First-principles data

## monoclinic VMnTlF6 (C2)
r²SCAN+U results
closest V–F contact distance: 1.94 Å
closest Mn–F contact distance: 2.12 Å
closest Tl–F contact distance: 2.77 Å

## monoclinic Tl2GeCl4F2 (C2/m)
r²SCAN+rVV10 results
closest Ge–F contact distance: 1.79 Å
closest Ge–Cl contact distance: 2.31 Å
closest Tl–F contact distance: 2.92 Å

## CsIrWO6 (Imma)
r2SCAN meta-GGA results
closest W–O contact distance: 1.89 Å
closest Ir–O contact distance: 1.92 Å
closest Cs–O contact distance: 3.13 Å

## triclinic C2H14CuF8N2O4V2 (P-1)
r²SCAN+U+rVV10 results
closest Cu–O contact distance: 1.94 Å
closest Cu–F contact distance: 1.95 Å

## monoclinic GaCs3Ge2O7 (C2/c)
r2SCAN meta-GGA results
closest Ge–O contact distance: 1.71 Å
closest Ga–O contact distance: 1.84 Å
closest Cs–O contact distance: 2.93 Å

## tetragonal Ag2Mg6La (P4/mmm)
r2SCAN meta-GGA results
minimum Ag–Ag interatomic distance: 2.73 Å
closest Mg–Ag contact distance: 2.78 Å
minimum Mg–Mg interatomic distance: 3.15 Å
closest La–Ag contact distance: 3.43 Å

## tetragonal Co2MgY3 (P4/mmm)
r2SCAN meta-GGA results
closest Y–Co contact distance: 2.89 Å
closest Y–Mg contact distance: 3.42 Å

## hexagonal Zn3Pt2Sr (P6/mmm)
r2SCAN meta-GGA results
closest Pt–Zn contact distance: 2.60 Å
closest Sr–Pt contact distance: 3.06 Å

## rhombohedral PtPd2Ba (R-3m)
r2SCAN meta-GGA results
closest Pd–Pt contact distance: 2.68 Å
closest Ba–Pd contact distance: 3.22 Å
closest Ba–Pt contact distance: 3.26 Å

## LiSc2MgHg4 (R-3m)
r2SCAN meta-GGA results
closest Li–Hg contact distance: 2.89 Å
closest Sc–Hg contact distance: 2.92 Å
closest Mg–Hg contact distance: 2.99 Å

## orthorhombic Ga5Ni2La (Immm)
r2SCAN meta-GGA results
closest Ni–Ga contact distance: 2.27 Å
closest La–Ni contact distance: 3.27 Å

## orthorhombic Au4Ti (Immm)
r2SCAN meta-GGA results
minimum Au–Au interatomic distance: 2.77 Å
closest Ti–Au contact distance: 2.83 Å

## monoclinic SnCu3Cs2F12 (P2_1/c)
r²SCAN+U results
closest Cu–F contact distance: 1.90 Å
closest Sn–F contact distance: 1.97 Å
closest Cs–F contact distance: 3.10 Å

## monoclinic MgCuAg2F6 (P2_1/c)
r2SCAN meta-GGA results
closest Cu–F contact distance: 1.89 Å
closest Mg–F contact distance: 1.97 Å
closest Ag–F contact distance: 2.43 Å

## monoclinic ZrCu2Te2Se (C2/m)
r2SCAN meta-GGA results
closest Cu–Se contact distance: 2.45 Å
closest Zr–Se contact distance: 2.54 Å
closest Cu–Te contact distance: 2.57 Å

## monoclinic Fe2P3S (Pm)
r2SCAN meta-GGA results
minimum P–P interatomic distance: 2.20 Å
closest Fe–P contact distance: 2.22 Å
closest Fe–S contact distance: 2.23 Å